Calculated properties

Compound  Functional  Volume of the unit cell (hexagonal axes, 42 atoms) [Å³]
21R-silicon carbide  PET-MAD-S 1.6 (machine-learned potential)  434.7